With r2SCAN+D3(BJ)-ATM, we obtain for Ba2Cl6Sr in P-62m, #189 ([1-100]–[0001] shear strain: +1.5%) a static dielectric constant of 9.2.
With DFT (r2SCAN), we obtain for HoLiSe2 in R-3m, #166 a static dielectric constant of 18.9.
Calculations on BiHI3KO10 in P-1, #2 with r2SCANh yield a static dielectric constant of 11.7.
Calculations on spinel MoNa2O4 with r2SCAN+rVV10 yield a static dielectric constant of 5.7. Measurements on MoNa2O4 (Fd-3m) find a static permittivity of 4.1 (ceramic, microwave, 13.394 GHz).
Calculations on Ba3O7Ti2 in Fmm2, #42 with DFT (r2SCAN) yield a static dielectric constant of 36.1.
Calculations on O6SnTi2 in P-31m, #162 with DFT (PBEsol) yield a static dielectric constant of 49.3.
With r2SCAN and HSE06, we obtain for Cu2In2O5 in Pna21 a static dielectric constant of 10.1.
With DFT (r2SCAN), we obtain for CdSSeZn in P3m1, #156 a static dielectric constant of 9.2.
With DFT (PBEsol), we obtain for KS5Tl in Cm, #8 a static dielectric constant of 11.2.
Calculations on Ba3Ga3NbO14Si2 in P321, #150 with DFT (r2SCAN) yield a static dielectric constant of 12.6.
Calculations on SrCaZn2F8 in I-4 with DFT (r2SCAN) yield a static dielectric constant of 11.5.
Calculations on CsRbTe in P4/nmm, #129 (biaxial ε∥ = +1.5%, (001) plane) with PBEsol+D3(BJ)-ATM yield a static dielectric constant of 5.8.
With DFT (PBEsol), we obtain for CuAgB2S2Se2 in C2 a static dielectric constant of 10.8.
With DFT (PBEsol), we obtain for thortveitite-type In2O7Si2 (uniaxial [001] strain of +1%) a static dielectric constant of 9.4.
Calculations on BaC4O4 in I4/mcm, #140 with DFT (r2SCAN) yield a static dielectric constant of 7.3.
With DFT (r2SCAN), we obtain for O2Zr in Pnma, #62 a static dielectric constant of 17.3. In the lab, O2Zr (phase not stated) shows a static permittivity of 25 (approximate value).
With r2SCAN and r2SCAN+rVV10, we obtain for Bi2SSe2 in R-3m, #166 a static dielectric constant of 55.3.
With r2SCAN+U and HSE06, we obtain for CrGdO4 in I4122, #98 a static dielectric constant of 13.7.
With r2SCAN+U and HSE06, we obtain for Y5Mo2O12 in Pmn21 a static dielectric constant of 15.6.
Calculations on MgNa2Se4Zr in P2/m, #10 (biaxial ε∥ = +0.5%, (010) plane) with DFT (r2SCAN) (remark: doubtful) yield a static dielectric constant of 28.4.
With DFT (PBEsol), we obtain for Br4CsLi2Tl in I-42m, #121 a static dielectric constant of 11.4.
Calculations on ilmenite-type LiNbO3 in R-3, #148 (biaxial ε∥ = -0.5%, (0001) plane) with DFT (r2SCAN) yield a static dielectric constant of 20.9. Experiment gives unstrained LiNbO3 (R3c) a static permittivity of 28 (single crystal, 298 K, component along modulating field).